N12 gives K2SiCl6 in Fm-3m a cell volume V of 917.5 Å³, a number of atoms in the cell of 36 and a volume per atom of 25.49 Å³.

DFT (PBEsol) predicts that orthorhombic perovskite LaInO3 has a conventional cell volume (Z = 4) of 278.7 Å³.

r2SCAN+rVV10 gives AgInPoSe in I212121 a unit-cell volume (16 atoms) of 504.5 Å³.

DFT-LDA gives KNa3H2O2Cl2 in No. 6 a cell volume V of 150.8 Å³ and a number of formula units Z of 1.

r2SCAN+rVV10 gives SiAsH in No. 161 a cell volume V (hexagonal axes, 54 atoms) of 985.5 Å³.

r2SCAN+rVV10 predicts that IrI2Cl in No. 12 has a unit cell volume (16 atoms) of 478.6 Å³ and a volume per atom of 29.91 Å³.

r2SCAN+rVV10 predicts that ScCu4Ga in No. 216 has a unit cell volume (24 atoms) of 322.0 Å³.

PET-OMat-S (machine-learned potential) predicts that As2RuFeO6 in No. 160 has a conventional cell volume (hexagonal axes) of 422.5 Å³ and a number of formula units Z of 3.